Simulation summary

According to r2SCAN+rVV10 with HSE06 band edges, a nickel substitutional on cadmium in tetragonal Cd3BeTe4 (I-42m, tetragonal) (Wyckoff position 2a (0, 0, 0)) has a zero phonon line (hole capture at charge -1) of 1.17 eV, a relaxation energy (hole capture at charge -1) of 0.17 eV, a mean phonon energy (hole capture at charge -1) of 24 meV, a lower bound on the Huang Rhys factor (hole capture at charge -1) of 7.2, a classical barrier to nonradiative capture (hole capture at charge -1) of 1.41 eV and an emission peak if radiative (hole capture at charge -1) of 0.99 eV. At the HSE06 level, the (100) surface of monoclinic GaAlO3 (C2/m) (ending in O over AlO, from the bulk band edges) shows a surface ionization energy of 7.9 eV. At the r2SCAN shifted to the HSE06 gap level, Tl2GeF6 (P-3m1) shows an onset of direct absorption at 1 per μm of 6.05 eV, a theoretical onset above band gap of 0.03 eV, an onset of direct absorption at 10 per μm of 6.25 eV, a direct absorption at 589 nm of 0.00 per μm and an efficiency of an ideal solar cell 0.5 μm thick by direct absorption of 0.0 %. According to r2SCAN+SOC, CsWAsO6 (Ima2) has a r2SCAN gap with the coupling of 2.74 eV. At the r²SCAN level, triclinic Ag3Cu4O8 (P-1, triclinic) shows a shear modulus of 18 GPa and a Young's modulus of 49 GPa. At the r2SCAN+rVV10 level, amorphous Ge31Se69 (remark: a learned potential made the glass) shows a harmonic heat capacity (500 K) of 0.317 J/(g K) and a harmonic heat capacity (600 K) of 0.319 J/(g K). At the r²SCAN level, rhombohedral Ba7Ti(BO3)6 (R-3, rhombohedral) (absolute temperature 300 K) shows a cubic forces at classical thermal displacements percent of harmonic of 14, a four phonon percent of heat carrying phonons scattering of 10 and a tunnelling percent of conductivity of 30. According to r²SCAN, orthorhombic UVB4 (Pbam, orthorhombic) has a states at the Fermi level of 0.45 per eV per atom. At the r2SCAN+rVV10 level, orthorhombic Ba2ScBi2 (Ibam, orthorhombic) shows a field gradient Vzz (Ba) of 2.66 ×10²¹ V/m², a field gradient's asymmetry (Ba) of 0.63, a quadrupole coupling size (Ba) of 15.2 MHz, a highest NQR line (Ba) of 8.08 MHz, a field gradient Vzz (Sc) of -2.73 ×10²¹ V/m² and a field gradient's asymmetry (Sc) of 0.30. According to r2SCAN with HSE06 band edges, interstitial H in CaZrV2O8 (I-4m2) (remark: further charges may be stable) has a zero phonon line (hole capture at charge 0) of 3.09 eV, a relaxation energy (hole capture at charge 0) of 0.99 eV, a mean phonon energy (hole capture at charge 0) of 75 meV, a lower bound on the Huang Rhys factor (hole capture at charge 0) of 13.3, a classical barrier to nonradiative capture (hole capture at charge 0) of 1.10 eV and an emission peak if radiative (hole capture at charge 0) of 2.09 eV. At the r²SCAN level, tetragonal K2ZnSnO4 (I-4, tetragonal) shows a field gradient Vzz (Zn) of 4.85 ×10²¹ V/m², a field gradient's asymmetry (Zn) of 0.00, a quadrupole coupling size (Zn) of 14.3 MHz, a highest NQR line (Zn) of 4.29 MHz, a field gradient Vzz (Sn) of 6.02 ×10²¹ V/m² and a field gradient's asymmetry (Sn) of 0.00. According to r²SCAN, monoclinic Eu2Pd2In (C2/c, monoclinic) has a site moments (Eu) of 6.82 μB and a site moments (Pd) of -0.04 μB. At the HSE06+BSE level, tetragonal CSe2 (P42/mnm, tetragonal) (at p = 1 GPa) shows a binding energy of the lowest direct exciton of 1.256 eV and an energy of the lowest bright exciton of 1.695 eV. At the r2SCAN+U level, LiVP2O7 (P21) (at 600 K) shows a lattice thermal conductivity (a) of 3.0 W/(m K), a lattice thermal conductivity (b) of 2.8 W/(m K) and a lattice thermal conductivity (c) of 2.6 W/(m K). According to MS2, orthorhombic NaNO2 (Imm2, orthorhombic) has an elastic constant C33 of 68.7 GPa, an elastic constant C44 of 14.3 GPa and an elastic constant C66 of 10.7 GPa. At the r²SCAN level, hexagonal Fe3As (P63/mmc, hexagonal) shows a net magnetic moment of 2.1 μB/atom.